First-principles data

formula  symmetry  system  experiment  theory  remark  result
CoPS  Pbca  -  -  HSE06 + spin-orbit coupling  -  undoped carriers of each sign (900 K) 1.7e+15 per cm³
AgAu6Zn5  Cmmm  -  -  r²SCAN  -  interband ε2 (0.5 eV) 96; interband ε2 (0.75 eV) 37; interband ε2 (1 eV) 16; interband ε2 (1.25 eV) 7.5; interband ε2 (1.5 eV) 5.1; interband ε2 (2 eV) 5.9
Hf$_{11}$Ru  #71  (010) biaxial strain, ε$_{∥}$ = -3.6%, ε$_{⊥}$ = 0  -  GGA-PBEsol  -  calculated band gap 0.00 eV
berndtite (tin(IV) sulfide)  #164  -  formation enthalpy -36.7 kcal/mol, or -0.53 eV/atom (berndtite)  r2SCAN+D4  -  energy of formation -0.51 eV/atom
Cu$_{4}$Fe$_{3}$Ni  #115  -  -  SevenNet-l3i5 (machine-learned potential)  -  energy of formation 0.09 eV/atom
Nd₇AsBr₁₂  R3̄  -  -  r2SCAN+rVV10  -  electrons per atom (filled shells, Nd 5d) 2.0; band centre from the Fermi level (filled shells, Nd 5d) -3.30 eV; electrons per atom (filled shells, As 4s) 1.4; band centre from the Fermi level (filled shells, As 4s) -11.20 eV; electrons per atom (filled shells, As 4p) 3.5; band centre from the Fermi level (filled shells, As 4p) -3.26 eV
MgCrP2O7  P-1  -  -  r2SCAN+U  -  mean Bader basin volume (Mg) 5.3 Å³; mean Bader basin volume (Cr) 11.9 Å³; mean Bader basin volume (P) 2.8 Å³; mean Bader basin volume (O) 15.2 Å³
Hf$_{2}$RuPdSb$_{2}$  #122  conduction electrons  -  r2SCAN + spin-orbit coupling  The undoped crystal's own electrons and holes change the coefficient by 10 μV/K or more up to 10¹⁹ per cm³ at 900 K, and the second set's often at heavier doping and lower temperature too. Those values hang on the gap, and on giving electrons and holes the same relaxation time. HSE06 gives these bands a gap of 1.12 eV  Seebeck coefficient at 300 K (doping 1e+18 per cm³) -522 μV/K; Seebeck coefficient at 300 K (doping 1e+19 per cm³) -326 μV/K; Seebeck coefficient at 300 K (doping 1e+20 per cm³) -147 μV/K; Seebeck coefficient at 300 K (doping 1e+21 per cm³) -42 μV/K
SrMgB$_{2}$O$_{5}$  #14  -  -  r²SCAN  -  mean Bader charge (Sr) 1.67 e; mean Bader charge (Mg) 1.77 e; mean Bader charge (B) 2.41 e; mean Bader charge (O) -1.65 e
BaSi$_{2}$P$_{2}$  #105  oxygen substitutional on phosphorus, optimal growth conditions for forming the defect  -  r2SCAN with HSE06 band edges  -  formation energy with Fermi level in mid gap 1.63 eV
NbRh$_{6}$Sn  #123  -  -  r²SCAN  -  electrons per atom (filled shells, Nb 4d) 4.0; band centre from the Fermi level (filled shells, Nb 4d) -3.15 eV; electrons per atom (filled shells, Rh 4d) 8.2; band centre from the Fermi level (filled shells, Rh 4d) -2.75 eV; electrons per atom (filled shells, Sn 5s) 1.4; band centre from the Fermi level (filled shells, Sn 5s) -8.07 eV
Bi$_{3}$ScO$_{7}$  #20  -  -  HSE06 + spin-orbit coupling  -  undoped conductivity over relaxation time (c, 300 K) 0.080 ×10¹⁸ per Ω m s; undoped conductivity over relaxation time (c, 600 K) 0.79 ×10¹⁸ per Ω m s; undoped conductivity over relaxation time (c, 900 K) 2.4 ×10¹⁸ per Ω m s
Cs$_{3}$Rb$_{2}$AgCl$_{6}$  #12  -  -  r2SCAN+rVV10  -  mean Bader basin volume (Cs) 38.8 Å³; mean Bader basin volume (Rb) 28.1 Å³; mean Bader basin volume (Ag) 22.4 Å³; mean Bader basin volume (Cl) 35.9 Å³
Pt$_{3}$In$_{2}$Sn$_{2}$  #12  -  -  r²SCAN  -  nearest neighbours (Pt–In) 2.71 Å; nearest neighbours (Pt–Sn) 2.74 Å
HfRhAu  #129  -  -  r²SCAN  -  permittivity at 633 nm (ε1) 7.7; permittivity at 633 nm (ε2) 8.9
CrPd$_{5}$Au$_{6}$ (001) surface  #71  t$_{film}$ = 11.9 Å  -  r²SCAN  not the ground state  work function 5.19 eV